DFT results

We ran r2SCAN+rVV10 on W3Se2S4 (#187) and found that its electric field gradient (EFG) Vzz at selenium nuclei is -6.95 ×10²¹ V/m² and its Se-site field-gradient asymmetry parameter is 0.00. When ZnCa2O3 (#36) is calculated with DFT-r2SCAN, the electric field gradient (EFG) Vzz at calcium nuclei is -1.56 ×10²¹ V/m², the Ca-site field-gradient asymmetry parameter is 0.59, the Ca NQCC (absolute value) is 1.54 MHz, the highest zero-field quadrupole resonance frequency of the Ca nuclei is 0.318 MHz, the electric field gradient (EFG) Vzz at zinc nuclei is 3.41 ×10²¹ V/m² and the Zn-site field-gradient asymmetry parameter is 0.99. We ran DFT-r2SCAN on PdBiAs2 (C2/m) and found that its electric field gradient (EFG) Vzz at bismuth nuclei is 49.9 ×10²¹ V/m², its Bi-site field-gradient asymmetry parameter is 0.60, its Bi NQCC (absolute value) is 510 MHz, its highest zero-field quadrupole resonance frequency of the Bi nuclei is 82.4 MHz, its electric field gradient (EFG) Vzz at arsenic nuclei is -11.9 ×10²¹ V/m² and its As-site field-gradient asymmetry parameter is 0.47. When ScIn2VO6 (R3) is calculated with r2SCAN+U, the electric field gradient (EFG) Vzz at scandium nuclei is 1.17 ×10²¹ V/m², the Sc-site field-gradient asymmetry parameter is 0.00, the Sc NQCC (absolute value) is 6.21 MHz, the highest zero-field quadrupole resonance frequency of the Sc nuclei is 1.33 MHz, the electric field gradient (EFG) Vzz at vanadium nuclei is 8.50 ×10²¹ V/m² and the V-site field-gradient asymmetry parameter is 0.01. When LaPd2 (Cmcm) is calculated with DFT-r2SCAN, the electric field gradient (EFG) Vzz at lanthanum nuclei is -8.77 ×10²¹ V/m², the La-site field-gradient asymmetry parameter is 0.21, the La NQCC (absolute value) is 43.7 MHz and the highest zero-field quadrupole resonance frequency of the La nuclei is 9.32 MHz. When MnPO4 (P-1) is calculated with r2SCAN+U, the electric field gradient (EFG) Vzz at manganese nuclei is -4.76 ×10²¹ V/m², the Mn-site field-gradient asymmetry parameter is 0.73, the Mn NQCC (absolute value) is 38.0 MHz, the highest zero-field quadrupole resonance frequency of the Mn nuclei is 10.5 MHz, the electric field gradient (EFG) Vzz at phosphorus nuclei is 2.92 ×10²¹ V/m² and the P-site field-gradient asymmetry parameter is 0.69. When Ag3SnTe4 (I-42m) is calculated with r2SCAN+rVV10, the electric field gradient (EFG) Vzz at tin nuclei is -0.22 ×10²¹ V/m², the Sn-site field-gradient asymmetry parameter is 0.00, the electric field gradient (EFG) Vzz at tellurium nuclei is 38.4 ×10²¹ V/m² and the Te-site field-gradient asymmetry parameter is 0.01. When Na4FeI6F (F-43m) is calculated with r2SCAN+U+rVV10, the electric field gradient (EFG) Vzz at sodium nuclei is -0.95 ×10²¹ V/m², the Na-site field-gradient asymmetry parameter is 0.00, the Na NQCC (absolute value) is 2.38 MHz, the highest zero-field quadrupole resonance frequency of the Na nuclei is 1.19 MHz, the electric field gradient (EFG) Vzz at iron nuclei is -0.06 ×10²¹ V/m² and the Fe-site field-gradient asymmetry parameter is 0.00. When CoPa2C2 (#139) is calculated with DFT-r2SCAN, the electric field gradient (EFG) Vzz at cobalt nuclei is -13.0 ×10²¹ V/m², the Co-site field-gradient asymmetry parameter is 0.00, the Co NQCC (absolute value) is 132 MHz, the highest zero-field quadrupole resonance frequency of the Co nuclei is 28.2 MHz, the electric field gradient (EFG) Vzz at carbon nuclei is 0.14 ×10²¹ V/m² and the C-site field-gradient asymmetry parameter is 0.00. We ran DFT-r2SCAN on NiFe (#12) and found that its electric field gradient (EFG) Vzz at iron nuclei is 1.87 ×10²¹ V/m², its Fe-site field-gradient asymmetry parameter is 0.39, its electric field gradient (EFG) Vzz at nickel nuclei is -1.08 ×10²¹ V/m², its Ni-site field-gradient asymmetry parameter is 0.22, its Ni NQCC (absolute value) is 4.21 MHz and its highest zero-field quadrupole resonance frequency of the Ni nuclei is 2.12 MHz. We ran DFT-r2SCAN on ordered Hf0.75Ti0.25In (#53) and found that its electric field gradient (EFG) Vzz at titanium nuclei is -3.37 ×10²¹ V/m², its Ti-site field-gradient asymmetry parameter is 0.95, its Ti NQCC (absolute value) is 20.1 MHz and its highest zero-field quadrupole resonance frequency of the Ti nuclei is 3.89 MHz. When NbBa2S4 (#139) is calculated with r2SCAN+rVV10, the electric field gradient (EFG) Vzz at barium nuclei is -2.72 ×10²¹ V/m², the Ba-site field-gradient asymmetry parameter is 0.00, the Ba NQCC (absolute value) is 15.5 MHz, the highest zero-field quadrupole resonance frequency of the Ba nuclei is 7.77 MHz, the electric field gradient (EFG) Vzz at niobium nuclei is 2.18 ×10²¹ V/m² and the Nb-site field-gradient asymmetry parameter is 0.00. When SrZnSn(PO4)2 (P-1) is calculated with DFT-r2SCAN, the electric field gradient (EFG) Vzz at strontium nuclei is 8.02 ×10²¹ V/m², the Sr-site field-gradient asymmetry parameter is 0.80, the Sr NQCC (absolute value) is 59.1 MHz, the highest zero-field quadrupole resonance frequency of the Sr nuclei is 9.33 MHz, the electric field gradient (EFG) Vzz at zinc nuclei is 6.43 ×10²¹ V/m² and the Zn-site field-gradient asymmetry parameter is 0.47. When Ni4Ti2HfAs4 (#6) is calculated with DFT-r2SCAN, the electric field gradient (EFG) Vzz at hafnium nuclei is -9.10 ×10²¹ V/m², the Hf-site field-gradient asymmetry parameter is 0.22, the Hf NQCC (absolute value) is 742 MHz and the highest zero-field quadrupole resonance frequency of the Hf nuclei is 158 MHz. When NiAg2CaF6 (#59) is calculated with r2SCAN+U, the electric field gradient (EFG) Vzz at nickel nuclei is -0.58 ×10²¹ V/m², the Ni-site field-gradient asymmetry parameter is 0.14, the Ni NQCC (absolute value) is 2.26 MHz and the highest zero-field quadrupole resonance frequency of the Ni nuclei is 1.13 MHz. When Mg14CaSi (#38) is calculated with DFT-r2SCAN, the electric field gradient (EFG) Vzz at calcium nuclei is 0.94 ×10²¹ V/m², the Ca-site field-gradient asymmetry parameter is 0.88, the Ca NQCC (absolute value) is 0.924 MHz, the highest zero-field quadrupole resonance frequency of the Ca nuclei is 0.182 MHz, the electric field gradient (EFG) Vzz at silicon nuclei is -3.67 ×10²¹ V/m² and the Si-site field-gradient asymmetry parameter is 0.59.